Within r2SCAN+rVV10, K2Rh3Te6 (space group C2/m) is found to have an energy of formation of -0.63 eV per atom. Within DFT-r2SCAN, the Pd2As(010) surface (space group #36) (As termination above Pd and Pd) is found to have a surface energy of 0.97 J/m². Within r2SCAN+rVV10, C24H28B2N4Ni (space group #2) is found to have an energy of formation of -0.05 eV per atom. Ca2Pd4InSi3 (space group P-4m2) was studied in DFT-r2SCAN, where its states at the Fermi level per eV per atom of its element (Ca 3d) equals 0.42, its states at the Fermi level per eV per atom of its element (Pd 4d) equals 0.26, its states at the Fermi level per eV per atom of its element (In 5s) equals 0.053, its states at the Fermi level per eV per atom of its element (In 5p) equals 0.49 and its states at the Fermi level per eV per atom of its element (Si 3p) equals 0.55. Within r2SCAN with HSE06 band edges, an Al dopant on a Si site (Al_Si) in MgCaSi2O6 (space group #15) is found to have a unpaired electrons (charge +1) of 0.00, a unpaired electrons (charge 0) of 1 and a unpaired electrons (charge -1) of 0.00. Within DFT-r2SCAN, Ga3Ru2 (space group #139) is found to have a lowest optical phonon at the zone centre (negative if imaginary) of 109.6 cm⁻¹. Within DFT-r2SCAN, Cu2Mg4Sr (space group #136) is found to have a width of hyperbolic range of 0.00 eV and a mean interband ε2 from 800 to 2500 nm of 47. Within PET-OMat-S (machine-learned potential), Mg2Cd2SeTe3 (space group #25) (remark: without LO-TO splitting) is found to have a top optical phonon of 262 cm⁻¹. ordered ZnS0.25Te0.75 (space group #8) was studied in DFT-HSE06, where its calculated smallest direct gap equals 1.718 eV and its hole mass (harmonic mean over directions) equals 0.268 m_e. A vacancy on the Cl sublattice (V_Cl) in LaCN2Cl (space group #11) was studied in r2SCAN with HSE06 band edges, where its emission width at 300 K (hole capture at charge 0) equals 0.48 eV. AlB2-type UB2 (on the r2SCAN structure) was studied in RPA, where its energy of formation equals -0.63 eV per atom. Measurements on it find a formation enthalpy of -161.6 kJ/mol, or -0.5583 eV/atom (298 K). SnTi3O8 (space group #3) was studied in DFT-r2SCAN, where its highest mode slope equals 4.3 cm-1/GPa, its highest mode Gruneisen parameter equals 1.16, its least Gruneisen parameter of modes from 50 cm-1 equals -0.22 and its bulk modulus equals 217 GPa. Conduction electrons in AsP3 (space group #8) was studied in HSE06 + SOC, where its Seebeck coefficient at 300 K (doping 1e+18 per cm³) equals -490 μV/K, its Seebeck coefficient at 300 K (doping 1e+19 per cm³) equals -297 μV/K, its Seebeck coefficient at 300 K (doping 1e+20 per cm³) equals -133 μV/K and its Seebeck coefficient at 300 K (doping 1e+21 per cm³) equals -41 μV/K. CdKSb (space group #62) was studied in r2SCAN+rVV10, where its energy above hull equals 0.0 meV/atom, its cohesive energy equals 2.20 eV/atom, its density equals 5.09 g/cm³ and its formation energy with spin-orbit coupling equals -0.520 eV/atom. Within DFT-r2SCAN, Pd6Zn5 (space group Immm) is found to have a plasma frequency of 5.30 eV, a rms Fermi velocity of 8.99 ×10⁵ m/s, a resistivity times mean free path of 17.2 ×10⁻¹⁶ Ω m², a lowest plasma frequency of 5.05 eV, a highest plasma frequency of 5.52 eV and a resistivity times mean free path along best axis of 16.7 ×10⁻¹⁶ Ω m². Mo2GaCuO8 (space group #15) was studied in DFT-r2SCAN, where its electron density of states mass equals 2.0 m_e, its effective density of conduction states at 300 K equals 7e+19 per cm³, its distance to the next conduction band equals 0.31 eV, its hole mass equals 4.0 m_e, its hole density of states mass equals 6.4 m_e and its effective density of valence states at 300 K equals 4e+20 per cm³. Within DFT-HSE06, a H interstitial defect (H_i) in TaLiO3 (space group #62) is found to have a transition level above valence band (+1/-1) of 3.84 eV and a transition level below conduction band (+1/-1) of 0.40 eV. Within DFT-r2SCAN, TaLaCa2O6 (space group #7) is found to have a shear modulus of 67.5 GPa, a Young's modulus of 174 GPa, a Poisson ratio of 0.29, a density of 6.04 g/cm³, a hydrostatic bulk modulus of 140 GPa and a universal anisotropy index of 0.18. Within r2SCAN+rVV10, Nb2AgSe2S4 (space group #12) is found to have a layer spacing in the crystal of 5.98 Å and a shortest contact between layers of 3.49 Å. Pd2TeSeS2 (space group #4) (4 + 4 superlattice) was studied in DFT-PBEsol, where its density equals 6.349 g/cm³, its mean distance to the nearest neighbour equals 2.331 Å, its lattice constant a equals 7.605 Å, its lattice constant b equals 5.834 Å, its lattice constant c equals 11.40 Å and its β of the conventional cell equals 90.20 °. LaMgNiCd (space group Cmc21) was studied in DFT-r2SCAN, where its mean interband ε2 from 800 to 2500 nm equals 29. Within GFN1-xTB (tight binding), AgBrCl (space group #11) (remark: doubtful: it relaxed to a cell whose proportions differ from the given one's by over 8%) is found to have a volume of 25.6 Å³ per atom. Within DFT-r2SCAN, LaCu2In3 (space group P6/mmm) is found to have a calculated band gap of 0.00 eV. aragonite-type SrCO3 was studied in DFT-r2SCAN, where its mean Bader basin volume (Sr) equals 16.6 Å³, its mean Bader basin volume (C) equals 2.9 Å³ and its mean Bader basin volume (O) equals 15.0 Å³.